DFT results

| Formula | Symmetry | System | Functional | Calculated bandgap [eV] |
|---|---|---|---|---|
| Sc$_{2}$InN$_{3}$ | I4/mmm, #139 | (001) plane strained biaxially by +1.5% | GW (G0W0@HSE06) | 1.71 |
| GeAsTe$_{3}$ | R3m, #160 | - | r²SCAN+rVV10 | 0.00 |
| HfTiTl2 | I4/mmm | - | r2SCAN | 0.00 |
| K$_{2}$CuBr$_{3}$ | Pnma, #62 | - | HSE06 | 3.73 |